DFT results

Formula & Space group & Functional & Remark & Bulk modulus B0 [GPa] \\
\hline
ZrTaSi2 & R-3m & SevenNet-0 (machine-learned potential) & doubtful: it relaxed to a cell whose proportions differ from the given one's by over 8% & 149 \\